| Crystal | Space group | Functional | Quadrupole coupling size (Ge) [MHz] | Highest NQR line (Ge) [MHz] |
|---|---|---|---|---|
| HoMn2Ge2 | #139 | r²SCAN | 42.0 | 7.01 |